Computed values

1. In2As (space group P-3m1): r²SCAN+rVV10 volume of the conventional unit cell (Z = 1) 74.67 Å³
2. tetragonal SnCu2SiP4 (space group No. 82): r²SCAN+D3(BJ) volume of the conventional unit cell 304.0 Å³, number of formula units Z 2
3. RhAs (space group Pnma): r²SCAN volume of the conventional unit cell (8 atoms) 124.9 Å³
4. Si4Sn3Ge (space group Pm): PET-OMAD-S (machine-learned potential) volume of the conventional unit cell (8 atoms) 202.8 Å³
5. tetragonal Mg3La2Si3O12 (space group No. 142): r²SCAN volume of the conventional unit cell (Z = 8) 1842 Å³, volume per atom 11.51 Å³
6. HgIn2O4 (space group Fd-3m): r²SCAN volume of the conventional unit cell 800.2 Å³, number of atoms in the cell 56
7. tetragonal Ni2HfSi2 (space group No. 139): HSE volume of the conventional unit cell (Z = 2) 133.6 Å³
8. Ti3TaN (space group Pm-3m): r²SCAN+rVV10 volume of the conventional unit cell 71.70 Å³, number of atoms in the cell 5